ZrGe2N4 [P2_1/m] / DFT (r2SCAN) / unit cell volume (42 atoms): 543.9 Å³